| formula | space group | system | functional | surface electron affinity (EA) [eV] |
|---|---|---|---|---|
| tetragonal Ba3Mo2O7 | I4/mmm | (105) surface, top layer O, then a half-occupied layer of O, O and Ba, from the bulk band edges | r2SCAN+U | 3.18 |
| tetragonal copper indium ditelluride | I-42d | (101) surface, top layer Te, then In, from the bulk band edges | HSE06 | 4.16 |
| orthorhombic Sb3AsS6 | Pmc21 | (010) surface, top layer S, then As, S, S and Sb, from the bulk band edges | r2SCAN+rVV10 | 5.43 |
| LaYTe3 | Cmcm | (021) surface, ending in half a plane of Y over Te, from the bulk band edges | r2SCAN+rVV10 | 4.88 |
| triclinic C4H6CdClN3O3S | P-1 | (10-2) surface, top layer H (out of O2H), then 2 O (out of O2H) and C, from the bulk band edges | HSE06 | 1.86 |
| trigonal FePtSbO6 | P-31c | (10-10) surface, top layer PtO2 (out of PtSbO4), then SbO2 (out of PtSbO4) and Fe2O4, from the bulk band edges | r2SCAN+U | 4.82 |
| monoclinic Si2TeSe3 | Cm | (20-1) surface, top layer Se, then Se and 2 Si, from the bulk band edges | r2SCAN+rVV10 | 4.28 |
| monoclinic C2S | P21/c | (001) surface, top layer O, then 2 Ca, from the bulk band edges | HSE06 | 0.42 |